DFT results

Compound	Space group	Functional	Result
magnesium manganese chromium oxide Mg6MnCrO8	No. 123	r2SCAN+U	saturation magnetic polarisation Js 0.67 T; spin polarization at EF 100 %
titanium cobalt tin antimonide Ti10CoSnSb4	No. 97	r2SCAN	saturation magnetic polarisation Js 0.068 T; spin polarization at EF -13 %
TiNb2Zn6	P6/mmm	r2SCAN	saturation magnetic polarisation Js 0.009 T; spin polarization at EF -6 %
intermetallic Sr2Ir5Zn12	No. 166	r2SCAN	saturation magnetic polarisation Js 0.026 T; spin polarization at EF -3 %
Ba3CoO4	C2/c	r2SCAN+U	saturation magnetic polarisation Js 0.23 T
KO2 (potassium hyperoxide)	No. 14	r2SCAN	saturation magnetic polarisation Js 0.23 T
strontium cobalt oxide Sr2CoO4	No. 139	r2SCAN	saturation magnetic polarisation Js 0.26 T
Mn12Ge5	R32	r2SCAN	saturation magnetic polarisation Js 0.65 T; spin polarization at EF -19 %
FeAm4OS6	No. 186	r2SCAN	saturation magnetic polarisation Js 0.95 T; spin polarization at EF 100 %
intermetallic CoNiPd2	No. 2	r2SCAN	saturation magnetic polarisation Js 0.78 T; spin polarization at EF -70 %
sodium manganese selenide NaMn5Se8	No. 8	r2SCAN	saturation magnetic polarisation Js 0.76 T; spin polarization at EF 100 %
Rb4NpF10	I4/m	r2SCAN+U	saturation magnetic polarisation Js 0.039 T; spin polarization at EF 100 %
NiCo(TeO3)2	C2	r2SCAN+U	saturation magnetic polarisation Js 0.081 T
intermetallic Ta5VRu4	No. 123	r2SCAN	saturation magnetic polarisation Js 0.056 T; spin polarization at EF -13 %
rubidium neptunium nitride RbNpN2	No. 12	r2SCAN	saturation magnetic polarisation Js 0.31 T
K2ScUS4	P2/m	r2SCAN	saturation magnetic polarisation Js 0.17 T; spin polarization at EF 87 %